dimolybdenum nitride (Mo2N) (#166) by HISS → frequency of the lowest Γ-point optical mode (negative values denote imaginary frequencies) 123.6 cm⁻¹
InZnRh2 (#123), on the lattice of Rh2ZnAl by GGA-PBEsol → frequency of the lowest Γ-point optical mode (negative values denote imaginary frequencies) 170.5 cm⁻¹
BeLiP (#187) by PET-OMat-S (machine-learned potential) (remark: doubtful: it relaxed to a cell whose proportions differ from the given one's by over 8%) → frequency of the lowest Γ-point optical mode (negative values denote imaginary frequencies) -325.3 cm⁻¹
Sn3NbS8 (#164) by BEEF-vdW → frequency of the lowest Γ-point optical mode (negative values denote imaginary frequencies) -88.46 cm⁻¹